compound	space group	theory	result
V2WAl	Ama2	r²SCAN	atomisation energy per atom 5.40 eV atom⁻¹; density of states at the Fermi energy 0.91 per eV per atom; Sommerfeld constant without mass enhancement 8.64 mJ/(mol K²); ρ<sub>calc</sub> 9.11 g/cm^3; formation energy with SOC -0.162 eV atom⁻¹
BiGaIn<sub>5</sub>	P4/mmm	r²SCAN	atomisation energy per atom 2.38 eV atom⁻¹; density of states at the Fermi energy 0.49 per eV per atom; Sommerfeld constant without mass enhancement 8.12 mJ/(mol K²); ρ<sub>calc</sub> 7.50 g/cm^3; formation energy with SOC 0.060 eV atom⁻¹
NpTl<sub>3</sub>S<sub>3</sub>	P2<sub>1</sub>/m	r2SCAN+rVV10	atomisation energy per atom 4.04 eV atom⁻¹; density of states at the Fermi energy 0.15 per eV per atom; Sommerfeld constant without mass enhancement 2.45 mJ/(mol K²); ρ<sub>calc</sub> 7.73 g/cm^3; formation energy with SOC -0.938 eV atom⁻¹
AlV<sub>3</sub>H<sub>3</sub>	Pm-3n	r²SCAN	atomisation energy per atom 3.81 eV atom⁻¹; density of states at the Fermi energy 0.33 per eV per atom; Sommerfeld constant without mass enhancement 5.46 mJ/(mol K²); ρ<sub>calc</sub> 4.89 g/cm^3
Cu<sub>3</sub>RhPu<sub>2</sub>	R-3m	r²SCAN	atomisation energy per atom 4.22 eV atom⁻¹; density of states at the Fermi energy 0.81 per eV per atom; Sommerfeld constant without mass enhancement 11.52 mJ/(mol K²); ρ<sub>calc</sub> 12.98 g/cm^3; formation energy with SOC -0.279 eV atom⁻¹
GaIn<sub>5</sub>Ag	C2/c	r²SCAN	atomisation energy per atom 2.50 eV atom⁻¹; density of states at the Fermi energy 0.41 per eV per atom; Sommerfeld constant without mass enhancement 6.86 mJ/(mol K²); ρ<sub>calc</sub> 7.43 g/cm^3
BiIn<sub>5</sub>	C2/m	r²SCAN	atomisation energy per atom 2.37 eV atom⁻¹; density of states at the Fermi energy 0.49 per eV per atom; Sommerfeld constant without mass enhancement 6.96 mJ/(mol K²); ρ<sub>calc</sub> 7.72 g/cm^3; formation energy with SOC 0.008 eV atom⁻¹
Ga<sub>6</sub>In<sub>12</sub>Mg	R-3	r²SCAN	atomisation energy per atom 2.45 eV atom⁻¹; density of states at the Fermi energy 0.44 per eV per atom; Sommerfeld constant without mass enhancement 19.8 mJ/(mol K²); ρ<sub>calc</sub> 6.40 g/cm^3
ordered Tl<sub>2</sub>Te<sub>0.5</sub>Se<sub>2.5</sub>	I4/m	r2SCAN+rVV10	atomisation energy per atom 2.82 eV atom⁻¹; density of states at the Fermi energy 0.53 per eV per atom; Sommerfeld constant without mass enhancement 6.20 mJ/(mol K²); ρ<sub>calc</sub> 8.16 g/cm^3; formation energy with SOC -0.237 eV atom⁻¹
SnGaIn<sub>3</sub>	P2<sub>1</sub>/m	r²SCAN	atomisation energy per atom 2.58 eV atom⁻¹; density of states at the Fermi energy 0.38 per eV per atom; Sommerfeld constant without mass enhancement 4.55 mJ/(mol K²); ρ<sub>calc</sub> 6.97 g/cm^3; formation energy with SOC 0.076 eV atom⁻¹
MgIn5	P4/mmm	r²SCAN	atomisation energy per atom 2.32 eV atom⁻¹; density of states at the Fermi energy 0.41 per eV per atom; Sommerfeld constant without mass enhancement 5.76 mJ/(mol K²); ρ<sub>calc</sub> 6.58 g/cm^3
Sn<sub>2</sub>In<sub>5</sub>	C2/m	r²SCAN	atomisation energy per atom 2.58 eV atom⁻¹; density of states at the Fermi energy 0.40 per eV per atom; Sommerfeld constant without mass enhancement 6.65 mJ/(mol K²); ρ<sub>calc</sub> 7.15 g/cm^3; formation energy with SOC 0.064 eV atom⁻¹